Calculated properties

Calculations on SrY2Zr6N9 (C2/m) (element: Sr) with r²SCAN, harmonic yield an upper edge divided by lower edge of the lowest-frequency gap in the r2SCAN phonon spectrum (set to 1 without a gap) of 1.36, a r2SCAN zero-point vibrational energy of 59.6 meV atom⁻¹, a r2SCAN vibrational entropy at 298 K of 355 J/(mol K), a mean vibration frequency of strontium atoms with the r²SCAN meta-GGA of 189 cm^-1, a ⟨F⟩_Sr (r²SCAN) of 201 N/m and an RMS displacement of Sr along one axis at 0 K (r2SCAN) of 0.0333 Å.
Calculations on Ca2CuZnAl2Sb2O12 (P4_2/n) with harmonic phonons (r²SCAN, with PBEsol+U's Born charges) yield an upper edge divided by lower edge of the lowest-frequency gap in the r2SCAN phonon spectrum (set to 1 without a gap) of 1, a r2SCAN zero-point vibrational energy of 72.4 meV atom⁻¹, a r2SCAN vibrational entropy at 298 K of 324 J/(mol K), a constant-volume heat capacity at 298 K (r2SCAN, harmonic approximation) of 368 J/(mol K) and a harmonic ρc_v(298 K) from r2SCAN of 2.95 MJ/(m³·K).